First-principles data

r2SCAN run on orthorhombic Ag₂Mg₂RbKTe₄ (C222, orthorhombic) (remark: doubtful) finished: hole mass (harmonic mean over directions) = 0.832 m_e
PBEsol run on rhombohedral Al₃Ga₂P₃As₂ (R3m, rhombohedral) finished: hole mass (harmonic mean over directions) = 0.236 m_e
TASK run on monoclinic HfBaAs₂O₈ (C2/m, monoclinic) (remark: doubtful) finished: hole mass (harmonic mean over directions) = 3.820 m_e
rVV10 run on monoclinic Al₂Se₅ (C2/m, monoclinic), at 1.5 GPa finished: hole mass (harmonic mean over directions) = 0.812 m_e
r2SCAN run on tetragonal HgCdMg₂Te₄ (I4̄, tetragonal) finished: hole mass (harmonic mean over directions) = 0.309 m_e
r2SCAN+D3(BJ) run on monoclinic C₅H₅FIN (P2₁/m, monoclinic) (remark: doubtful) finished: hole mass (harmonic mean over directions) = 2.324 m_e
r2SCAN+D3(BJ) run on monoclinic C₁₄H₂₄Ge₂ (C2/m, monoclinic) (remark: doubtful: the cell isn't fully relaxed) finished: hole mass (harmonic mean over directions) = 2.666 m_e
r2SCAN run on triclinic GaCu₂BTeSe₃ (P1, triclinic) finished: hole mass (harmonic mean over directions) = 0.288 m_e, highest zone-centre vibration of the computed cell = 532.8 cm⁻¹, energy of mixing from Cu2GaBSe4 and Cu2GaBTe4 in the I-4 structure = 16.86 meV/atom
HLE16 run on cubic AuLaBa₂O₆ (Fm3̄m, cubic) (remark: doubtful) finished: hole mass (harmonic mean over directions) = 2.340 m_e
PBEsol run on tetragonal Ca₄CsAs₃ (P4/mmm, tetragonal) finished: hole mass (harmonic mean over directions) = 0.386 m_e, elastic constant C11 = 52.13 GPa, elastic constant C12 = 13.11 GPa, elastic constant C13 = 4.12 GPa, elastic constant C33 = 22.30 GPa
TM run on trigonal Ba₂BO₃Cl (P3̄m1, trigonal) finished: hole mass (harmonic mean over directions) = 1.654 m_e
PBEsol run on orthorhombic Lu₂S₂Se (Immm, orthorhombic) finished: hole mass (harmonic mean over directions) = 0.346 m_e, shear modulus (Hill average) = 31.80 GPa, Young's modulus (Hill average) = 80.10 GPa, Poisson's ratio (Hill average) = 0.260, longitudinal speed of sound in a polycrystal = 3.853 km/s
PBEsol+D3(BJ) run on rhombohedral ordered Zn₀.₆Hg₀.₄Te (R3m, rhombohedral) (remark: doubtful: the gap is so narrow that the bands may be inverted) finished: hole mass (harmonic mean over directions) = 0.065 m_e
r2SCAN run on beta-WO₃ (Pbcn, orthorhombic), ε_biax = -2% in the (001) plane (remark: doubtful) finished: hole mass (harmonic mean over directions) = 2.204 m_e
PBEsol run on LuMgF5 (C2/c) finished: hole mass (harmonic mean over directions) = 4.435 m_e
r2SCAN+rVV10 run on MgY2GeO6 (R-3) (remark: doubtful) finished: hole mass (harmonic mean over directions) = 1.149 m_e
TPSS run on zinc-blende BeS (F-43m), -1% biaxial strain in the (001) plane finished: hole mass (harmonic mean over directions) = 0.493 m_e
N12 run on monoclinic C₁₀H₆Tl₂F₄N₄ (C2/m, monoclinic), at 1 GPa (remark: doubtful) finished: hole mass (harmonic mean over directions) = 2.399 m_e
r2SCAN run on tetragonal PbBa₄O₅ (I4, tetragonal), constrained to the Sr₄PbO₅ lattice (remark: doubtful) finished: hole mass (harmonic mean over directions) = 1.064 m_e
PBEsol run on spinel Sc₂ZnO₄ finished: hole mass (harmonic mean over directions) = 0.937 m_e, shear modulus (Hill average) = 76.96 GPa, Young's modulus (Hill average) = 199.3 GPa, elastic constant C11 = 241.6 GPa, elastic constant C12 = 122.0 GPa
PBEsol run on BaSrMg2P2H2 (P3m1), 2 + 2 superlattice finished: hole mass (harmonic mean over directions) = 0.511 m_e
r2SCAN run on cubic RuHfTe (F4̄3m, cubic) finished: hole mass (harmonic mean over directions) = 0.296 m_e
LDA run on Pb3S2Te (P63mc) finished: hole mass (harmonic mean over directions) = 0.449 m_e
r2SCAN+D3(BJ)-ATM run on MgBiS2Br (C2/m) finished: hole mass (harmonic mean over directions) = 1.442 m_e